{"formula": "Cr₂K₃P₃S₁₂", "sg": "P2₁/c", "xc": "PBE+D3", "remark": "it relaxed far from the starting structure", "cell volume (80 atoms) [Å³]": 1999}
{"formula": "Nb12As3P", "sg": "Fm-3", "xc": "r²SCAN", "cell volume [Å³]": 1063, "number of atoms in the cell": 64}
{"formula": "AsIn₃P₂", "sg": "P6₃mc", "xc": "MACE-MPA-0+D3(BJ) (machine-learned potential)", "cell volume (Z = 2) [Å³]": 321.2}
{"formula": "CaHfO₆SrZr", "sg": "F4̄3m", "xc": "PBEsol", "cell volume [Å³]": 552.1, "number of formula units Z": 4, "volume per atom [Å³]": 13.80}
{"formula": "NbRb₃S₈Y₃", "sg": "R3̄m", "xc": "r2SCAN+rVV10", "cell volume (hexagonal axes) [Å³]": 1240, "number of formula units Z": 3}
{"formula": "MgO₄Sc₂", "sg": "Imma", "xc": "r²SCAN", "cell volume (28 atoms) [Å³]": 329.6, "volume per atom [Å³]": 11.77}
{"formula": "C₂Sn₂Ta₃Ti", "sg": "P3m1", "xc": "PET-OMAD-S (machine-learned potential)", "cell volume (8 atoms) [Å³]": 121.1, "volume per atom [Å³]": 15.13}
{"formula": "SrTeSe2", "sg": "Pm", "xc": "r2SCAN+rVV10", "cell volume [Å³]": 117.1, "number of atoms in the cell": 4, "volume per atom [Å³]": 29.27}
{"formula": "AgLa₂NaTe₄", "sg": "P2/m", "xc": "PBEsol", "cell volume (8 atoms) [Å³]": 250.8, "volume per atom [Å³]": 31.35}
{"formula": "BGa₂InP₄", "sg": "R3m", "xc": "HSE06", "cell volume (hexagonal axes) [Å³]": 465.5, "number of formula units Z": 3, "volume per atom [Å³]": 19.39}
{"formula": "Cs₂I₆InK", "sg": "Fm3̄m", "xc": "r²SCAN", "cell volume [Å³]": 1952, "number of atoms in the cell": 40}
{"formula": "Bi₂Pb₃S₆", "sg": "Cmcm", "xc": "HSEsol", "cell volume [Å³]": 1110, "number of formula units Z": 4, "volume per atom [Å³]": 25.22}
{"formula": "B₂Se₇Tl₂", "sg": "C2/c", "xc": "r2SCAN+rVV10", "cell volume (Z = 4) [Å³]": 1122}
{"formula": "H7Si14C14O3", "sg": "R-3", "xc": "r²SCAN", "cell volume (hexagonal axes) [Å³]": 2321, "number of formula units Z": 6}
{"formula": "Bi₂GaIn", "sg": "C2/m", "xc": "PBEsol", "cell volume [Å³]": 434.7, "number of formula units Z": 4}
{"formula": "AuCsI₄O₁₂", "sg": "C2", "xc": "r²SCAN", "cell volume (36 atoms) [Å³]": 633.6, "volume per atom [Å³]": 17.60}
{"formula": "Co₅Cu", "sg": "Amm2", "xc": "r²SCAN", "cell volume [Å³]": 129.2, "number of atoms in the cell": 12}
{"formula": "PdRh", "sg": "P3m1", "xc": "PBEsol", "cell volume (Z = 2) [Å³]": 56.18}
{"formula": "Cd2AuGaSe4", "sg": "I-42m", "xc": "PET-MAD-S 1.6 (machine-learned potential)", "cell volume (Z = 2) [Å³]": 425.2}
{"formula": "In₂STe", "sg": "R3̄m", "xc": "r²SCAN", "cell volume (hexagonal axes) [Å³]": 314.4, "number of atoms in the cell": 12}
{"formula": "Cs2SrZn2SeS3", "sg": "Cm", "xc": "PBEsol", "cell volume (18 atoms) [Å³]": 500.6}
{"formula": "PdBe2", "sg": "R-3m", "xc": "r²SCAN", "cell volume (hexagonal axes) [Å³]": 538.9, "number of atoms in the cell": 54, "volume per atom [Å³]": 9.980}
{"formula": "ScSb2CoO6", "sg": "C2/c", "xc": "PBE+U", "cell volume (Z = 4) [Å³]": 536.8}
{"formula": "Ni₅Ti", "sg": "C2/m", "xc": "r²SCAN", "cell volume [Å³]": 133.0, "number of formula units Z": 2}